Within r²SCAN, BiCdS2Br in C2/m (at 300 K) is found to have a median free path (heat carriers) of 8.3 nm, a median speed (heat carriers) of 1.5 km/s and a median lifetime (heat carriers) of 6.4 ps. In2AlAs3 in I-4m2 (600 K) was studied in r²SCAN+rVV10, where its median free path (heat carriers) equals 110 nm, its median speed (heat carriers) equals 2.3 km/s and its median lifetime (heat carriers) equals 49 ps. MgGaAlSe4 in I-4 (600 K) was studied in r²SCAN+rVV10, where its median free path (heat carriers) equals 41 nm, its median speed (heat carriers) equals 2.3 km/s and its median lifetime (heat carriers) equals 16 ps. Hg2WO4 in C2/c (300 K) was studied in r²SCAN+rVV10, where its median free path (heat carriers) equals 22 nm, its median speed (heat carriers) equals 1.7 km/s and its median lifetime (heat carriers) equals 15 ps.